Calculated properties

Cu2CdSiTeSe3 (Cm); DFT (r2SCAN); occupied Te 5s band center relative to the valence band maximum -11.68 eV; number of electrons in occupied 5p states per Te atom 4.6; occupied Te 5p band center relative to the valence band maximum -3.13 eV; number of electrons in occupied 4p states per Se atom 4.8; occupied Se 4p band center relative to the valence band maximum -3.77 eV
FeU2Se5 (C2/c); DFT (r2SCAN); occupied Se 4p band center relative to the valence band maximum -2.97 eV
MnSe6Sn5 (No. 12); r2SCAN+rVV10; occupied Se 4p band center relative to the valence band maximum -3.49 eV
Cs2LiCeI6 (Fm-3m); r2SCAN+U; occupied I 5p band center relative to the valence band maximum -1.59 eV
Ba2CrS6Ta (No. 166); DFT (r2SCAN); occupied S 3p band center relative to the valence band maximum -2.62 eV
Bi2MgRb2Yb (No. 115); r2SCAN+rVV10; occupied Bi 6s band center relative to the valence band maximum -10.87 eV; number of electrons in occupied 6p states per Bi atom 4.3; occupied Bi 6p band center relative to the valence band maximum -2.27 eV
BrI4U (No. 2); r2SCAN+rVV10; occupied Br 4p band center relative to the valence band maximum -1.98 eV
C14H8Br2S2 (No. 15); r2SCAN+rVV10; occupied Br 4p band center relative to the valence band maximum -3.06 eV